Calculated properties

With r2SCAN, we obtain for monoclinic CoRhAs2P2 (Pc, no. 7) a unit cell volume of 182.9 Å³ and a number of atoms in the cell of 12.
With PBEsol, we obtain for monoclinic Ga2InBAs4 (Pm, no. 6) a conventional cell volume (8 atoms) of 171.7 Å³.
Calculations on rhombohedral FeCo3Ni3 (R3m, no. 160) with PBEsol yield a volume of the conventional unit cell (hexagonal axes, Z = 3) of 220.3 Å³.
Calculations on tetragonal CuGeOS (P4/nmm, no. 129) with vdW-DF3-opt2 yield a unit cell volume (Z = 2) of 140.5 Å³.
Calculations on TiSn3S2Se6 (P3m1) with PBE+D3(BJ) yield a cell volume of 285.1 Å³ and a number of formula units Z of 1.
Calculations on 2H-SiC (P63mc) with WC yield a unit cell volume of 42.06 Å³ and a number of atoms in the cell of 4.
Calculations on trigonal Mg2SSe (P3m1, no. 156) with r2SCAN yield a unit cell volume of 194.6 Å³ and a number of formula units Z of 2.
Calculations on monoclinic TeSeO6 (C2, no. 5) with MACE-MPA-0+D3(BJ) (machine-learned potential) yield a cell volume of 219.0 Å³ and a number of formula units Z of 2.
With r2SCAN, we obtain for orthorhombic K2LiAlP2 (Ibam, no. 72) a conventional cell volume of 552.0 Å³ and a number of formula units Z of 4.
With HSE06, we obtain for tetragonal CaNiSi (P4/nmm, no. 129) a conventional cell volume of 111.7 Å³ and a number of formula units Z of 2.
Calculations on tetragonal Pt2IrCu3 (P4/mmm, no. 123) with MACE-MPA-0 (machine-learned potential) yield a cell volume (6 atoms) of 81.81 Å³ and a volume per atom of 13.64 Å³.
Calculations on CdAl4P4Se (R3m) with r2SCAN yield a unit cell volume (hexagonal axes) of 653.4 Å³ and a number of formula units Z of 3.
Calculations on C2H7N3Se2 (P-1) with r²SCAN+D3(BJ) yield a unit cell volume (28 atoms) of 291.4 Å³ and a volume per atom of 10.41 Å³.
With PET-MAD-S 1.6 (machine-learned potential), we obtain for orthorhombic Mg2Zn2STe3 (Pmm2, no. 25) a cell volume V of 226.1 Å³ and a number of atoms in the cell of 8.
With r2SCAN, we obtain for tetragonal Th3Zr2Sb2S (P4/mmm, no. 123) a cell volume V (Z = 1) of 212.7 Å³.
With r²SCAN+rVV10, we obtain for monoclinic Sn2OF2 (C2/m, no. 12) a cell volume (Z = 4) of 360.8 Å³.
Calculations on triclinic MgWO4 (magnesium tungstate) (P-1, no. 2) with r2SCAN yield a unit cell volume (12 atoms) of 157.9 Å³.
Calculations on orthorhombic BiRhHf15Ti7O48 (Cmm2, no. 35) with r²SCANh yield a volume of the unit cell of 1701 Å³, a number of atoms in the cell of 144 and a volume per atom of 11.81 Å³.
With PET-OMAD-S (machine-learned potential), we obtain for cubic NbPt3 (Pm-3m, no. 221) a unit cell volume (Z = 1) of 61.70 Å³.
With r2SCAN, we obtain for trigonal NbNi2Pd9 (P-3m1, no. 164) a unit-cell volume (12 atoms) of 174.7 Å³ and a volume per atom of 14.56 Å³.
Calculations on CrSb2O6 (C2/c) with r²SCAN+U yield a conventional cell volume (Z = 8) of 833.8 Å³.
Calculations on trigonal CdMnS2 (P3m1, no. 156) with PBEsol (remark: not the ground state) yield a volume of the conventional unit cell (Z = 1) of 91.68 Å³ and a volume per atom of 22.92 Å³.
Calculations on hexagonal LaTe (lanthanum monotelluride) (P6_3/mmc, no. 194) with r²SCAN+rVV10 yield a volume of the unit cell of 138.4 Å³ and a number of atoms in the cell of 4.
Calculations on monoclinic GaSiO3 (P2_1, no. 4) with r2SCAN yield a cell volume V of 298.0 Å³ and a number of atoms in the cell of 20.
Calculations on orthorhombic Pb3HfTi2O9 (Cmmm, no. 65) with PBEsol yield a unit cell volume of 383.4 Å³ and a number of atoms in the cell of 30.
Calculations on LaPt2Si2 (I4/mmm) with MACE-MPA-0 (machine-learned potential) yield a volume of the unit cell of 184.4 Å³, a number of atoms in the cell of 10 and a volume per atom of 18.44 Å³.
With PBEsol, we obtain for monoclinic HfWO5 (Pm, no. 6) a unit-cell volume (Z = 1) of 95.05 Å³.
With r2SCAN, we obtain for hexagonal Ca2Cd3Zn (P6_3/mmc, no. 194) a conventional cell volume of 282.8 Å³ and a number of formula units Z of 2.
Calculations on rhombohedral Cd2Hg2ZnSe5 (R3m, no. 160) with Hartree-Fock yield a unit cell volume (hexagonal axes) of 902.5 Å³ and a number of formula units Z of 3.
With r2SCAN, we obtain for ScZr2Ga2 (P4/mbm) a unit cell volume (Z = 2) of 200.3 Å³ and a volume per atom of 20.03 Å³.
With PBEsol, we obtain for YIn2AlN4 (I4/mmm) a unit-cell volume (Z = 2) of 194.0 Å³.
With PET-OMat-S (machine-learned potential), we obtain for triclinic HFeO2 (P-1, no. 2) a conventional cell volume of 73.97 Å³, a number of atoms in the cell of 8 and a volume per atom of 9.247 Å³.